DFT results

LaY2In3Te6 (space group C2/m) / HSE06 with spin–orbit coupling / largest principal value of the undoped σ/τ tensor at 300 K: 0.011 ×10¹⁸ per Ω m s / largest principal value of the undoped σ/τ tensor at 600 K: 0.39 ×10¹⁸ per Ω m s / largest principal value of the undoped σ/τ tensor at 900 K: 1.6 ×10¹⁸ per Ω m s / undoped electrical conductivity normalised by relaxation time τ (second principal axis, 300 K): 0.0095 ×10¹⁸ per Ω m s / undoped electrical conductivity normalised by relaxation time τ (second principal axis, 600 K): 0.37 ×10¹⁸ per Ω m s / undoped electrical conductivity normalised by relaxation time τ (second principal axis, 900 K): 1.5 ×10¹⁸ per Ω m s
Fe(C₄H₄N₈)(SCN)₂·2H₂O (space group P-1) / r2SCAN with spin–orbit coupling (remark: The undoped crystal's own electrons and holes change the coefficient by 10 μV/K or more up to 10¹⁹ per cm³ at 600 K and up to 10²⁰ at 900 K, and the second set's often at heavier doping and lower temperature too. Those values hang on the gap, and on giving electrons and holes the same relaxation time. r2SCAN usually makes a gap too narrow; The holes are so heavy that they may hop rather than move in bands, which the calculation assumes) / intrinsic σ/τ at 600 K: 0.012 ×10¹⁸ per Ω m s / intrinsic σ/τ at 900 K: 0.12 ×10¹⁸ per Ω m s
Ba2LaSnS5 (space group Cmc21) / r2SCAN with spin–orbit coupling (remark: The undoped crystal's own electrons and holes change the coefficient by 10 μV/K or more up to 10²¹ per cm³ at 300 K, up to 10²¹ at 600 K and up to 10²¹ at 900 K, and the second set's often at heavier doping and lower temperature too. Those values, of which some even have their sign reversed, hang on the overlap, and on giving electrons and holes the same relaxation time. r2SCAN can close a real gap. HSE06 gives these bands no gap) / intrinsic σ/τ at 300 K: 85 ×10¹⁸ per Ω m s / intrinsic σ/τ at 600 K: 85 ×10¹⁸ per Ω m s / intrinsic σ/τ at 900 K: 85 ×10¹⁸ per Ω m s
WMo2Te2Se4 (space group P3m1) / r2SCAN with spin–orbit coupling (remark: The undoped crystal's own electrons and holes change the coefficient by 10 μV/K or more up to 10¹⁹ per cm³ at 600 K and up to 10²⁰ at 900 K, and the second set's often at heavier doping and lower temperature too. Those values, of which some even have their sign reversed, hang on the gap, and on giving electrons and holes the same relaxation time. r2SCAN usually makes a gap too narrow. HSE06 gives these bands a gap of 0.69 eV) / intrinsic σ/τ at 300 K: 6.8e-05 ×10¹⁸ per Ω m s / intrinsic σ/τ at 600 K: 0.037 ×10¹⁸ per Ω m s / intrinsic σ/τ at 900 K: 0.35 ×10¹⁸ per Ω m s